Task: estimate the HSE06 result for Tl2Pt5S6 (space group P21/c).
Answer: computed E_gap 1.6 eV

Q: What does r²SCAN give for Au3As (space group Pmmn)?
A: The stiffness matrix element C44 is 33.0 GPa, the stiffness matrix element C55 is 9.3 GPa and the stiffness matrix element C66 is 8.1 GPa.

Q: What does r²SCAN+rVV10 with HSE06 band edges give for Mn_Zn in CsErZnSe3 (space group Cmcm)?
A: The FWHM at 300 K of the luminescence from hole capture by a centre of charge -1 is 0.33 eV.

Q: What does r²SCAN with HSE06 band edges give for Li_Sc in lithium scandate (space group I41/amd) (at the allowed chemical potentials that minimize its formation energy)?
A: The defect formation energy of the +2 charge state for E_F at the valence band edge is 1.55 eV, the defect formation energy of the +1 charge state for E_F at the valence band edge is 2.30 eV, the defect formation energy of the -1 charge state for E_F at the valence band edge is 3.67 eV and the defect formation energy of the -2 charge state for E_F at the valence band edge is 5.00 eV.

Q: What does r²SCAN give for ScMgPt6 (space group P4/mmm)?
A: The Sc-3d N(E_F) per eV per Sc atom is 0.34 and the Pt-5d N(E_F) per eV per Pt atom is 0.84.

Q: What does r²SCAN give for MgAg6Zn6 (space group Immm)?
A: The formation enthalpy is -0.1 eV atom⁻¹.

Q: What does HSE06 give for Ag substituting for Pt in Pt2B (space group P63/mmc) (1 in 16)?
A: The near-Fermi-level density of states (DOS, window half-width ≈ 0.4 eV) is 0.359 states/eV per atom.

Task: estimate the r²SCAN result for CaPdSn3 (space group I4mm).
Answer: N(E_F) 0.29 per eV per atom